Calculated properties

r²SCAN predicts that TiNbCrMnNi [P4/nmm] has a magnetization M of 0.0 Bohr magnetons per atom.
HSE06 predicts that NiMnTe₆ [R3̄] has a calculated band gap of 0.0 eV.
r²SCAN gives Cu2HgSiTe3Se [Cm] a V/N of 27 A^3/atom.
r2SCAN+rVV10 gives melt-quenched amorphous B-Si-Na-O (cation ratio B:Si:Na = 44:34:22) (remark: a learned potential made the glass) a site-averaged B Born charge of 2.11 e, a site-averaged Na Born charge of 1.07 e, a site-averaged O Born charge of -1.55 e and a site-averaged Si Born charge of 3.12 e.